DFT results

## Mg4Pd9AuP4 [Cm], close pair
PET-MAD-S 1.6 (machine-learned potential) results
defect pairing energy (negative when pairing is favourable): 0.682 eV